Be9Sb2SiTe8 [P-4m2] / HSE / theoretical band gap Eg: 1.76 eV